Simulation summary

Ti3MoRu2 in P4/mmm was studied in PET-OMat-S (machine-learned potential), where its conventional cell volume equals 90.09 Å³ and its number of formula units Z equals 1.
TlTaBr₅Cl₃ in P1 was studied in r²SCAN+rVV10, where its conventional cell volume (Z = 1) equals 291.5 Å³ and its volume per atom equals 29.15 Å³.